{"compound": "Mn₂VO₉", "space_group": "P2₁, no. 4", "method": "r²SCAN+U+rVV10", "E above hull [meV per atom]": 409, "density [g/cm³]": 3.11}
{"compound": "ordered SrSe₀.₇₅S₀.₂₅", "space_group": "P4/mmm, no. 123", "system": "sulfur monovacancy, optimal growth conditions for forming the defect", "method": "r²SCAN+rVV10 with HSE06 band edges", "remark": "further charges may be stable", "defect formation energy E^f for a mid-gap Fermi level [eV]": -0.67}
{"compound": "SrZnSn", "space_group": "P6₃/mmc, no. 194", "method": "r²SCAN", "F_vib(50 K) [meV per atom]": 19, "F_vib(100 K) [meV per atom]": 13, "F_vib(200 K) [meV per atom]": -15, "F_vib(298 K) [meV per atom]": -54, "F_vib(600 K) [meV per atom]": -218, "F_vib(1000 K) [meV per atom]": -497}
{"compound": "NbRuCoAl", "space_group": "F4̄3m, no. 216", "method": "r²SCAN", "volume per atom [Å3/atom]": 14}
{"compound": "Mg₃Al₂P₄", "space_group": "C2/c, no. 15", "method": "r²SCAN", "average electron effective mass [m0]": 0.34}
{"compound": "BiCrBPTe₆", "space_group": "Pca2₁, no. 29", "method": "r²SCAN+rVV10", "density [g/cm³]": 6.83, "energy above the convex hull of competing phases [meV per atom]": 302, "cohesive energy [eV atom⁻¹]": 3.10, "Fermi-level density of states [per eV per atom]": 0.36}
{"compound": "InIrO4", "space_group": "P21/c", "system": "at 300 K", "method": "r²SCAN", "median phonon mean free path for heat conduction [nm]": 53, "v_median of heat-carrying phonons [km/s]": 3.0, "median τ of heat-carrying phonons [ps]": 15}
{"compound": "Ti7NbN8", "space_group": "Fm-3m", "system": "dilute Si solute", "method": "r²SCAN", "remark": "it replaces Nb", "ΔH_soln (at solute saturation) [eV]": 1.77, "ΔV [Å³ per solute atom]": -5.6}
{"compound": "Ag₇Zn₂Ga₂", "space_group": "Imm2, no. 44", "method": "r²SCAN", "real part of the dielectric function at 633 nm": -16, "imaginary permittivity ε″ at 633 nm": 12}
{"compound": "Hf₈Ga₂SiGe", "space_group": "P422, no. 89", "method": "PBEsol", "incompressibility [GPa]": 135}
{"compound": "Y₂Mo₃O₁₂", "space_group": "Pba2, no. 32", "system": "cerium atom occupying an yttrium lattice site, multiplicity 4, Wyckoff letter c, fractional position 0.01, 0.19, 0", "method": "r²SCAN with HSE06 band edges", "(1+/0) defect level above the top of the valence band [eV]": 2.70, "(1+/0) defect level below the bottom of the conduction band [eV]": 2.33}
{"compound": "Fm-3m Pd(111) on Ibam Ba2ZnSb2(010)", "method": "r²SCAN+rVV10", "shortest distance across the interface [Å]": 2.63, "dipole potential step across the interface [eV]": 2.62}
{"compound": "Rb₂Al₂As₂O₇", "space_group": "P3̄m1, no. 164", "method": "r²SCAN", "theoretical VBM–CBM gap [eV]": 4.8}
{"compound": "TaV₃Cu₂", "space_group": "P1, no. 1", "method": "PET-OMAD-S (machine-learned potential)", "energy difference ΔE with respect to the Amm2 ordered configuration [meV per atom]": 20.54}
{"compound": "Ba₃Ta₂S₈", "space_group": "P2/m, no. 10", "method": "r²SCAN+rVV10", "nearest-neighbour bond length d(Ta–S) [Å]": 2.29, "nearest-neighbour bond length d(Ba–S) [Å]": 3.16}
{"compound": "HoGa₃", "space_group": "P6₃/mmc, no. 194", "method": "r²SCAN", "imaginary dielectric function ε2 (interband only) at 0.5 eV": 61, "imaginary dielectric function ε2 (interband only) at 0.75 eV": 61, "imaginary dielectric function ε2 (interband only) at 1 eV": 61, "imaginary dielectric function ε2 (interband only) at 1.25 eV": 60, "imaginary dielectric function ε2 (interband only) at 1.5 eV": 52, "imaginary dielectric function ε2 (interband only) at 2 eV": 36}
{"compound": "cubic iron disulfide (100) on top of cubic magnesium sulfide (100)", "method": "r²SCAN+rVV10", "ideal work of separation (W_sep) [J m⁻²]": 1.01, "shortest distance across the interface [Å]": 2.50, "dipole potential step across the interface [eV]": 0.656}
{"compound": "K₂ZrV₂O₈", "space_group": "P3̄, no. 147", "method": "r²SCAN", "hole effective mass in the ab plane [m0]": 12, "m*h,∥c [m0]": 11}
{"compound": "Fe₃Pt₄Cu₂", "space_group": "C2/m, no. 12", "method": "r²SCAN", "elastic constant C11 [GPa]": 314, "elastic constant C12 [GPa]": 165, "elastic constant C13 [GPa]": 143, "elastic constant C22 [GPa]": 282, "elastic constant C23 [GPa]": 176, "elastic constant C33 [GPa]": 300}
{"compound": "Na₂SrPbCl₆", "space_group": "R3, no. 146", "method": "r²SCAN+rVV10", "ΔE(VB1–VB2) [eV]": 0.65}
{"compound": "Sc₇Rh₂Te₂", "space_group": "Imm2, no. 44", "method": "r²SCAN", "density of states at the Fermi energy including spin-orbit interaction [per eV per atom]": 0.74}
{"compound": "PdPt₃Si₄", "space_group": "Pm, no. 6", "method": "r²SCAN", "Pd 4d orbital occupancy per atom": 9.2, "band center ε_4d − EF of occupied Pd states [eV]": -4.79, "Pt 5d orbital occupancy per atom": 8.9, "band center ε_5d − EF of occupied Pt states [eV]": -5.09, "Si 3p orbital occupancy per atom": 2.7, "band center ε_3p − EF of occupied Si states [eV]": -5.11}
{"compound": "Ga3VO6", "space_group": "P-1", "method": "r²SCAN+U", "magnetic moment per atom [μ_B/atom]": 0.0}
{"compound": "Be₄Al₄C₅", "space_group": "P3̄m1, no. 164", "method": "derived from diffusion Monte Carlo on cohesion (with LDA's fixed nodes) and from the RPA on formation and cohesion (on r²SCAN's orbitals)", "cohesive-energy deficit in the random-phase approximation (RPA) [eV atom⁻¹]": 0.27}